Task: estimate the AM05 result for α-diplatinum silicide.
Answer: cell volume V (6 atoms) 91.19 Å³

Task: estimate the r²SCAN result for AgSbS (Pnma).
Answer: cell volume V 325.7 Å³ and number of atoms in the cell 12

Task: estimate the PBEsol result for HgZnCuBSe4 (I-4, tetragonal).
Answer: cell volume V 327.6 Å³ and number of formula units Z 2

Q: What does r²SCAN give for Sc2MgO4 (Pnma, orthorhombic)?
A: The cell volume V is 325.1 Å³, the number of formula units Z is 4 and the volume per atom is 11.61 Å³.

Task: estimate the r²SCAN result for AlCoFe18Mo4Lu12 (P-3m1, trigonal).
Answer: cell volume V (36 atoms) 590.0 Å³

Task: estimate the MACE-MPA-0 (machine-learned potential) result for SrCa2Pd9 (R-3m).
Answer: cell volume V (hexagonal axes) 693.9 Å³ and number of formula units Z 3

Task: estimate the r²SCAN result for AcMg3K2F12 (R-3m, rhombohedral).
Answer: cell volume V (hexagonal axes) 778.1 Å³ and number of atoms in the cell 54

Task: estimate the r²SCAN result for Ca4Bi2O (I4/mmm).
Answer: cell volume V (Z = 2) 369.6 Å³ and volume per atom 26.40 Å³

Task: estimate the r²SCAN result for Fe2CrB4 (Immm, orthorhombic).
Answer: cell volume V 110.2 Å³ and number of atoms in the cell 14

Q: What does SCAN+rVV10 give for Al2RuZr (F-43m, cubic)?
A: The cell volume V is 252.0 Å³ and the number of atoms in the cell is 16.

Task: estimate the HSE06 result for Ga3La2KGe5As4O2 (Pm, monoclinic).
Answer: cell volume V (Z = 2) 775.2 Å³ and volume per atom 22.80 Å³

Task: estimate the PBE+D3 result for InBAs2 (P3m1).
Answer: cell volume V (Z = 2) 167.2 Å³ and volume per atom 20.90 Å³